Calculated properties

We ran AFQMC on cohesion (with the RPA's size correction) on HgP (#12) and found that its AFQMC cohesive energy is 1.87 eV atom⁻¹ and its correlation fraction of the cohesive energy (E<sub>coh</sub>^corr/E<sub>coh</sub>) is 82.6 %.
When Ba2CuScO4 (P4/mmm) is calculated with AFQMC on cohesion (with the RPA's size correction), the AFQMC cohesive energy is 5.558 eV atom⁻¹ and the correlation fraction of the cohesive energy (E<sub>coh</sub>^corr/E<sub>coh</sub>) is 37 %.
We ran AFQMC on cohesion (with the RPA's size correction) on LiAlGeS4 (I-4) and found that its AFQMC cohesive energy is 4.09 eV atom⁻¹ and its correlation fraction of the cohesive energy (E<sub>coh</sub>^corr/E<sub>coh</sub>) is 36 %.
We ran AFQMC on cohesion (with the RPA's size correction) on GaNaP (#12) and found that its AFQMC cohesive energy is 3.00 eV atom⁻¹ and its correlation fraction of the cohesive energy (E<sub>coh</sub>^corr/E<sub>coh</sub>) is 48 %.